Calculated properties

When Cs2CdP2O7 (space group Pnma, No. 62) is calculated with r²SCAN, the me* along b is 0.46 m0, the electron effective mass me* along the c direction is 0.49 m0 and the a-axis electron effective mass is 0.74 m0.
When FrNaFe2Cl8 (space group C2/m) is calculated with r2SCAN+U+rVV10, the electron effective mass at 15° from the normal to the bc plane is 49 m0.
When Tl2U3TaO12 (space group P-1) is calculated with r2SCAN+U, the me* at 2° from [01−1] is 17 m0 and the conduction-band effective mass at 2° from the a axis is 45 m0.
When Zn4MnS5 (space group Cm, No. 8) is calculated with r²SCAN, the me* along b is 0.25 m0, the me* at 17° from [101] is 0.28 m0 and the me* at 2° from [10−1] is 0.32 m0.
When Na3Ni2RuO6 (space group C2/m, No. 12) is calculated with r2SCAN+U, the a-axis electron effective mass is 0.95 m0 and the me* along b is 0.97 m0.
When GeSi2O6 (space group C2/c, No. 15) is calculated with r²SCAN, the effective electron mass along a* is 0.51 m0, the me* along b is 0.55 m0 and the electron effective mass me* along the c direction is 0.64 m0.
When Cu4PtO5 (space group P2/m) is calculated with r²SCAN, the me* along b is 1.3 m0, the conduction-band effective mass at 21° from the a axis is 8.6 m0 and the me* at 9° from [101] is 14 m0.
When Li4CrW2SbO12 (space group P1) is calculated with r2SCAN+U, the electron effective mass at 17° from the normal to the bc plane is 0.73 m0, the electron effective mass me* (7° off the b-axis) is 0.82 m0 and the electron effective mass along a direction 15° from [001] is 1.0 m0.
We ran r²SCAN on Ag6RuF12 (space group R-3, No. 148) and found that its in-plane (ab) electron effective mass is 37 m0.
When Fr3Sb2Br9 (space group P-3m1, No. 164) is calculated with r2SCAN+rVV10, the in-plane (ab) electron effective mass is 0.46 m0 and the electron effective mass me* along the c direction is 0.44 m0.
We ran r2SCAN+rVV10 on CsBiP2S6 (space group P2_1, No. 4) and found that its me* along b is 2.7 m0, its effective electron mass along a* is 10 m0 and its electron effective mass me* along the c direction is 39 m0.
When Na2Li2OsO6 (space group P-31m) is calculated with r²SCAN, the in-plane (ab) electron effective mass is 1.9 m0 and the electron effective mass me* along the c direction is 1.7 m0.
We ran r²SCAN on Pb4TiO6 (space group Cc, No. 9) and found that its electron effective mass in a direction tilted 19 degrees from the perpendicular to the ab plane is 0.70 m0, its conduction-band effective mass at 19° from the a axis is 1.2 m0 and its me* along b is 2.3 m0.
We ran r²SCAN on Sr6N3Cl2F (space group P-3m1) and found that its in-plane (ab) electron effective mass is 0.47 m0 and its electron effective mass me* along the c direction is 0.77 m0.
When AcAg(SeO3)2 (space group R-3, No. 148) is calculated with r²SCAN, the in-plane (ab) electron effective mass is 2.0 m0 and the electron effective mass me* along the c direction is 8.3 m0.
We ran r2SCAN+rVV10 on Nb3TeI4Cl3 (space group P3m1, No. 156) and found that its in-plane (ab) electron effective mass is 3.6 m0 and its electron effective mass me* along the c direction is 1.4 m0.
When IrP3O9 (space group Cc, No. 9) is calculated with r²SCAN, the me* along b is 10 m0, the electron effective mass at 13° from the normal to the bc plane is 15 m0 and the electron effective mass along a direction 13° from [001] is 20 m0.
When C14H12InN5O8 (space group Aea2) is calculated with r2SCAN+rVV10, the a-axis electron effective mass is 19 m0 and the electron effective mass me* along the c direction is 29 m0.
We ran r²SCAN on Yb3P6O6N8 (space group P-3, No. 147) and found that its in-plane (ab) electron effective mass is 0.68 m0 and its electron effective mass me* along the c direction is 0.59 m0.
We ran r2SCAN+rVV10 on C18H17FO2S (space group P-1, No. 2) and found that its conduction-band effective mass at 13° from the a axis is 4.8 m0, its me* at 3° from [111] is 8.7 m0 and its me* at 15° from [01−1] is 27 m0.
When C26H24N6O8 (space group P-1) is calculated with r2SCAN+rVV10, the conduction-band effective mass at 7° from the a axis is 2.5 m0 and the effective electron mass at 10° to the b* axis is 6.8 m0.
When Ba2UOsO8 (space group P-1, No. 2) is calculated with r²SCAN, the me* at 3° from [011] is 3.8 m0, the me* at 8° from [01−1] is 5.8 m0 and the electron effective mass at 8° from the normal to the bc plane is 12 m0.
We ran r2SCAN+rVV10 on C14H13F2N3O2S (space group P-1, No. 2) and found that its me* at 11° from [11−1] is 1.4 m0, its electron effective mass me* (23° off the b-axis) is 5.8 m0 and its me* at 17° from [101] is 18 m0.
When Na2CeNpBr8 (space group P-1, No. 2) is calculated with r2SCAN+U, the electron effective mass me* along the c direction is 4.9 m0.